Simulation summary

rev-vdW-DF2 run on SnGeS₃ [Pnma, orthorhombic] finished: volume of the conventional unit cell = 457.2 Å³, number of atoms in the cell = 20, volume per atom = 22.86 Å³
r²SCAN run on Ni5SnAs2 [I4/mmm] finished: unit cell volume (16 atoms) = 248.5 Å³, volume per atom = 15.53 Å³
LDA+U run on Ba₂Ti₂SnO₈ [C2/m, monoclinic] finished: cell volume V = 382.7 Å³, number of atoms in the cell = 26, volume per atom = 14.72 Å³
r2SCAN+SOC run on C49 hafnium disilicide finished: conventional cell volume (12 atoms) = 193.9 Å³, volume per atom = 16.16 Å³
GGA-PBEsol run on Cd₂LuSbO₆ [C2/m, monoclinic] finished: unit cell volume (20 atoms) = 254.5 Å³
r²SCAN run on IrRuPt8Ni2Si8 [Pm] finished: volume of the unit cell = 285.8 Å³, number of formula units Z = 1, volume per atom = 14.29 Å³
GGA-PBE run on MgBeS₄ [P2₁/c, monoclinic] finished: unit cell volume (12 atoms) = 198.8 Å³, volume per atom = 16.57 Å³
r²SCAN run on CaGeS₂ [Pm, monoclinic] finished: unit cell volume = 90.37 Å³, number of atoms in the cell = 4, volume per atom = 22.59 Å³
PET-MAD-S 1.6 (machine-learned potential) run on Ni₃Te₄ [C2/m, monoclinic] finished: unit cell volume (14 atoms) = 287.6 Å³
PET-OMat-S (machine-learned potential) run on Mn₂Au₅ [C2/m, monoclinic] finished: cell volume V = 238.5 Å³, number of atoms in the cell = 14
rev-vdW-DF2 run on Li4CuNBrCl [Imm2] finished: cell volume V = 263.7 Å³, number of formula units Z = 2
r2SCAN+D3(BJ) run on AsSCl [P3m1, trigonal] finished: conventional cell volume = 66.88 Å³, number of formula units Z = 1, volume per atom = 22.29 Å³